(10-11) Ca3ScAl8 surface [R3m], terminated by Al over Ca, 3 Al and Sc
functional: r2SCAN meta-GGA
work function: 3.5 eV

Li8Mn5O10 [P1]
functional: r2SCAN+U
volume: 10 Å³ per atom

Ag2Bi2O2SeS [P4mm], n-type conduction
functional: r2SCAN with spin–orbit coupling
remark: The undoped crystal's own electrons and holes change the coefficient by 10 μV/K or more up to 10¹⁸ per cm³ at 600 K and up to 10¹⁹ at 900 K, and the second set's often at heavier doping and lower temperature too. Those values hang on the gap, and on giving electrons and holes the same relaxation time. r2SCAN usually makes a gap too narrow. HSE06 gives these bands a gap of 0.92 eV
highest power factor over relaxation time (300 K): 2.4 ×10¹⁰ W/(m K² s)
highest power factor over relaxation time (600 K): 7.5 ×10¹⁰ W/(m K² s)
highest power factor over relaxation time (900 K): 15 ×10¹⁰ W/(m K² s)

Pd21Ge8 [I4_1/a], neutral missing Ge atom (VGe), 16f (0.1, 0.05, 0.68), under germanium-rich growth conditions
functional: r2SCAN meta-GGA
unrelaxed formation energy: 2.65 eV
change of net moment: 0.0 μB

ZnMnIn4S8 [Cm]
functional: HSE06 hybrid DFT
theoretical least direct gap: 1.75 eV

Hf2GeP [P6_3/mmc]
functional: r2SCAN meta-GGA
energy of formation: -1.0 eV per atom

BiMg2O2(AsO4) [Cmcm]
functional: r2SCAN meta-GGA
mean electron mass: 0.88 electron masses

Rb2Pu2HfS6 [C2/m]
functional: HSE06 hybrid DFT
theoretical band gap: 2.3 eV